Calculated properties

Y<sub>16</sub>C<sub>7</sub>PS<sub>8</sub> [P-1] | HSE | unit cell volume 616.3 Å³ | number of formula units Z 1
Bi2Te3 [Fmm2] | rev-vdW-DF2 | unit cell volume (20 atoms) 716.5 Å³
RhMgN [P4/mmm] | MS-PBEl | unit cell volume 37.08 Å³ | number of formula units Z 1 | volume per atom 12.36 Å³
Ga3BNP3 [Cm] | HSE | unit cell volume (Z = 2) 252.6 Å³